Calculated properties

When a germanium atom occupying a phosphorus lattice site in triclinic FeSi4P4 (space group P1) (site 1a at 0.63 0.4 0.12, in the growth that favours it most) is calculated with r²SCAN with HSE06 band edges, the formation energy with Fermi level at valence band top (charge 0) is 1.24 eV and the formation energy with Fermi level at valence band top (charge -1) is 2.11 eV.

When an arsenic atom occupying an oxygen lattice site in rutile SnO2 (space group P42/mnm) (in the growth that favours it most) is calculated with r²SCAN with HSE06 band edges (remark: further charges may be stable), the formation energy with Fermi level at valence band top (charge 0) is 5.04 eV and the formation energy with Fermi level at valence band top (charge -1) is 8.05 eV.

We ran r²SCAN+rVV10 with HSE06 band edges on a chlorine atom occupying a selenium lattice site in tetragonal Ba2TeSe2 (space group I4/mmm) (in the growth that favours it most) and found that its formation energy with Fermi level at valence band top (charge +1) is 0.01 eV, its formation energy with Fermi level at valence band top (charge 0) is 1.17 eV and its formation energy with Fermi level at valence band top (charge -1) is 2.37 eV.

When a sulfur monovacancy in tetragonal ordered Ge0.5Si0.5S2 (space group I-4) (in the growth that favours it most) is calculated with r²SCAN with HSE06 band edges, the formation energy with Fermi level at valence band top (charge +2) is -0.66 eV, the formation energy with Fermi level at valence band top (charge +1) is 0.84 eV, the formation energy with Fermi level at valence band top (charge 0) is 1.40 eV, the formation energy with Fermi level at valence band top (charge -1) is 4.18 eV and the formation energy with Fermi level at valence band top (charge -2) is 7.34 eV.